DFT results

| Formula | Symmetry | Case | Theory | Remark | Result |
|---|---|---|---|---|---|
| 3C-SiC | F-43m | Al on Si's site next to B on Si's site | HSE06 hybrid DFT | - | defect magnetic moment μ in the q = 0 state 0 μ_B; defect magnetic moment μ in the q = -1 state 1 μ_B; defect magnetic moment μ in the q = -2 state 0 μ_B |
| Si-I | - | substitutional Sb atom | HSE06 hybrid DFT | - | defect magnetic moment μ in the q = +1 state 0 μ_B |
| alpha-quartz O2Si | - | substitutional N impurity at the O site paired with a substitutional C impurity at the Si site | HSE06 hybrid DFT | the host may rearrange around C_Si–N_O(+1) | defect magnetic moment μ in the q = +1 state 0 μ_B |